formula & space group & system & method & remark & result \\
\hline
monoclinic zirconium dioxide & - & Va_O-Hf_Zr complex & r2SCAN & - & binding energy (> 0 is attractive) for Hf_Zr⁰ + Va_O⁺² → (Hf_Zr–Va_O)⁺² 0.02 eV; binding energy (> 0 is attractive) for Hf_Zr⁰ + Va_O⁺¹ → (Hf_Zr–Va_O)⁺¹ -0.05 eV; binding energy (> 0 is attractive) for Hf_Zr⁰ + Va_O⁰ → (Hf_Zr–Va_O)⁰ -0.03 eV; binding energy (> 0 is attractive) for Hf_Zr⁰ + Va_O⁻¹ → (Hf_Zr–Va_O)⁻¹ -0.05 eV \\
h-BN & P63/mmc & Mg on B's site next to Mg on B's site & HSE06 & the host may rearrange around Mg_B–Mg_B(+1); Mg_B–Mg_B can rearrange into a lower defect & binding energy (> 0 is attractive) for Mg_B⁰ + Mg_B⁺¹ → (Mg_B–Mg_B)⁺¹ 2.91 eV \\